First-principles data

YAg2ScO4 [Pbcm]
functional: PET-MAD, harmonic, at constant volume, on a structure that the potential relaxed and DFT didn't
harmonic vibrational heat capacity at T = 298 K using a machine-learning force field (MLFF): 163.2 J/(mol K)

Ba1 Ni4 O8 [R-3m, #166]
functional: r2SCAN+U
S_vib at 50 K: 17 J/(mol K)
S_vib at 100 K: 51 J/(mol K)
S_vib at 200 K: 130 J/(mol K)
S_vib at 298 K: 209 J/(mol K)
S_vib at 600 K: 396 J/(mol K)
S_vib at 1000 K: 552 J/(mol K)

Hf2 Mn1 Pd1 [Fm-3m, #225]
functional: r²SCAN
formation energy relative to the convex hull: 174 meV/atom
cohesive energy per atom: 5.27 eV/atom
density of states at the Fermi level: 0.93 per eV per atom
bare electronic specific heat coefficient γ: 8.76 mJ/(mol K²)
ρ: 12.82 g/cm^3
formation energy per atom including spin-orbit coupling: -0.270 eV/atom

Au1 Ti2 Zn1 [P4/mmm, #123]
functional: r²SCAN
formation energy relative to the convex hull: 4 meV/atom
cohesive energy per atom: 3.95 eV/atom
density of states at the Fermi level: 0.60 per eV per atom
bare electronic specific heat coefficient γ: 5.64 mJ/(mol K²)
ρ: 9.23 g/cm^3
formation energy per atom including spin-orbit coupling: -0.410 eV/atom

C7 Y4 [P21/c, #14]
functional: r²SCAN
molar heat capacity at constant volume at 50 K: 31 J/(mol K)
molar heat capacity at constant volume at 100 K: 88 J/(mol K)
molar heat capacity at constant volume at 200 K: 162 J/(mol K)
molar heat capacity at constant volume at 298 K: 197 J/(mol K)
molar heat capacity at constant volume at 600 K: 241 J/(mol K)
molar heat capacity at constant volume at 1000 K: 260 J/(mol K)

Ga1 Ni1 Ta1 [F-43m, #216]
functional: r2SCAN, quasi-harmonic to first order, at constant pressure, with the electrons' part, if any
heat capacity at constant pressure at 300 K (r2SCAN): 69.6 J/(mol K)

Co6 Ta1 Ti5 [Cmmm, #65]
functional: PBEsol+DMFT
Sommerfeld constant: 74.09 mJ/(mol K²)

AuZn3 co-doped with Ni (2 of 8 Au sites) and Al (10 of 24 Zn sites)
functional: r²SCAN
remark: it fails the test of stability
excess volume relative to the pure elements: -1.19 %
ΔH_f: -0.2022 eV/atom
energy relative to competing phases: 0.1146 eV/atom

Co1 Rh5 Y6 [Cmmm, #65]
functional: r²SCAN
formation energy relative to the convex hull: 17 meV/atom
cohesive energy per atom: 5.47 eV/atom
density of states at the Fermi level: 0.33 per eV per atom
bare electronic specific heat coefficient γ: 9.2 mJ/(mol K²)
ρ: 7.70 g/cm^3

Co1 Ir4 Sc5 [P4/mmm, #123]
functional: r²SCAN
formation energy relative to the convex hull: 15 meV/atom
cohesive energy per atom: 6.30 eV/atom
density of states at the Fermi level: 0.22 per eV per atom
bare electronic specific heat coefficient γ: 5.2 mJ/(mol K²)
ρ: 10.67 g/cm^3
formation energy per atom including spin-orbit coupling: -0.952 eV/atom

La2Ru5B4 [Fmmm]
functional: r²SCAN
formation energy relative to the convex hull: 44 meV/atom
cohesive energy per atom: 6.32 eV/atom
density of states at the Fermi level: 0.61 per eV per atom
bare electronic specific heat coefficient γ: 15.7 mJ/(mol K²)
ρ: 8.68 g/cm^3

As1 Pr1 Se1 [P4/nmm, #129]
functional: r²SCAN
density of states at the Fermi level: 0.14 per eV per atom
bare electronic specific heat coefficient γ: 1.02 mJ/(mol K²)
ρ: 6.61 g/cm^3